SrLa2AlC (space group P4/mmm) by MACE-MPA-0 (machine-learned potential) (remark: without LO-TO splitting) -> highest Γ-point phonon frequency 284 1/cm